First-principles data

- ScCoNiB2 [I-4m2]: HSE06 (remark: without LO-TO splitting) highest zone-center phonon frequency 563 cm⁻¹
- TiTa₆Nb₅ [#71]: r2SCAN interband ε2 (0.5 eV) 125, interband ε2 (0.75 eV) 33, interband ε2 (1 eV) 17, interband ε2 (1.25 eV) 14, interband ε2 (1.5 eV) 11, interband ε2 (2 eV) 10
- Cu₂HgSiSe₂S₂ [#5]: r²SCAN+SOC (remark: The undoped crystal's own electrons and holes change the coefficient by 10 μV/K or more up to 10¹⁸ per cm³ at 600 K and up to 10¹⁹ at 900 K, and the second set's often at heavier doping and lower temperature too. Those values, of which some even have their sign reversed, hang on the gap, and on giving electrons and holes the same relaxation time. r2SCAN usually makes a gap too narrow. HSE06 gives these bands a gap of 1.19 eV) undoped Seebeck coefficient (third, 300 K) -684 μV/K, undoped Seebeck coefficient (third, 600 K) -287 μV/K, undoped Seebeck coefficient (third, 900 K) -166 μV/K
- SbP₂O₇ [#33]: r2SCAN energy above hull 0.0 meV/atom, cohesive energy 4.98 eV/atom, density 3.73 g/cm³, formation energy with spin-orbit coupling -2.051 eV/atom
- Si–N glass (42.9 at.% Si and 57.1 at.% N), W_Si, mean value for the sites sampled: HSE06 (remark: this method missed its lab check in oxides; a learned potential made the glass; often inside a band) vertical level above valence band (charge +1 to +2) 0.11 eV, vertical level below conduction band (charge +1 to +2) 4.10 eV
- Sc5ZrSn3 [P63/mcm]: r2SCAN Curie temperature 417 K, mean field temperature 648 K, Curie Weiss temperature 648 K, magnon bandwidth 683 meV
- C₆H₆ClN₃O₂ [#7]: HSE06 theoretical band gap 4.2 eV
- Ba₂Au₃Zn₆ [#189]: r2SCAN colour CIELAB (L*) 86, colour CIELAB (a*) -2, colour CIELAB (b*) 5, colour CIELAB (C*) 5